crystal, symmetry, case, theory, remark, formation energy [eV]
Sc2CrFe3, #194, "neutral Cr vacancy (V_Cr), Cr-rich", r2SCAN, -, 1.68
TiAg2Cu3Al4, Cm, "neutral B interstitial, 30-atom cell, from the pure elements", HSE06, doubtful: it includes the strain energy of another functional's geometry, 1.13
Ca2ZnGa4Al3, #115, "neutral Ga vacancy (V_Ga) (site 3 of 3), vs. pure elements, 30 atoms/cell", PBEsol, -, 1.26
AlGeTe, R-3m, "neutral Te vacancy, Te-rich", r2SCAN+rVV10, -, 3.17